Simulation summary

[r²SCAN + spin-orbit coupling] ferruccite (NaBF4) [Cmcm], holes (remark: The holes are so heavy that they may hop rather than move in bands, which the calculation assumes): maximum S²σ/τ at 300 K = 19 ×10¹⁰ W/(m K² s), maximum S²σ/τ at 600 K = 24 ×10¹⁰ W/(m K² s), maximum S²σ/τ at 900 K = 23 ×10¹⁰ W/(m K² s)
[DFT (r2SCAN)] SnNb3Se6 [P6322]: average QTAIM charge of Sn = 1.04 e, average QTAIM charge of Nb = 1.42 e, average QTAIM charge of Se = -0.88 e
[DFT (r2SCAN)] SrMgCuZn2 [Imm2]: CIELAB lightness = 89, CIELAB a* = 2, CIELAB b* = 10, CIELAB chroma = 11
[HSE06 + spin-orbit coupling] CuScHfSe4 [Imma]: 300 K thermoelectric power (TEP) without doping = -153 μV/K, 600 K thermoelectric power (TEP) without doping = -72 μV/K, 900 K thermoelectric power (TEP) without doping = -39 μV/K